Calculated properties

Formula & Symmetry & Method & Result \\
\hline
TaPd2Cu & Pmmn & r²SCAN & size of the Pd NMR quadrupolar coupling C_Q 37.2 MHz; highest nuclear quadrupole resonance frequency of palladium 10.8 MHz; principal component of the electric field gradient at the copper site 3.12 ×10²¹ V/m²; (V_xx − V_yy)/V_zz at the Cu site 0.18; size of the Cu NMR quadrupolar coupling C_Q 16.6 MHz; highest nuclear quadrupole resonance frequency of copper 8.34 MHz \\
NaLiHSiB3O8 & P2_1/c & r²SCAN & size of the Li NMR quadrupolar coupling C_Q 0.061 MHz; highest nuclear quadrupole resonance frequency of lithium 0.034 MHz; principal component of the electric field gradient at the hydrogen site 3.82 ×10²¹ V/m²; (V_xx − V_yy)/V_zz at the H site 0.08; size of the H NMR quadrupolar coupling C_Q 0.264 MHz; highest nuclear quadrupole resonance frequency of hydrogen 0.203 MHz \\